r²SCAN run on rhombohedral O11P2SrTa2 (R-3m) finished: mn* parallel to the (001) plane = 0.65 m₀, conduction-band effective mass along c = 4.7 m₀
r²SCAN run on Zr4C2SbTe (P-6m2) finished: wavelength of the reflectance dip = 420 nm, dip reflectivity R_dip = 37 %
r²SCAN run on AgGa2S4 (P-42m) finished: slope of ln(magnetic moment) vs. ln(volume) = 6.45, bulk modulus = 45.4 GPa
r²SCAN run on tetragonal V-Ru-In compound V4Ru5In (P4/mmm) finished: reflectivity at 450 nm = 63 %, reflectivity at 550 nm = 60 %, reflectivity at 633 nm = 61 %, reflectivity at 650 nm = 61 %